Calculated properties

formula; space group; functional; band gap pressure coefficient [meV/GPa]; computed volume deformation potential of the band gap aV [eV]; computed direct-gap volume deformation potential aV [eV]; modulus of hydrostatic compression [GPa]
C10H22O2; P21/c; r2SCAN+rVV10; 133; -1.76; -2.58; 13.3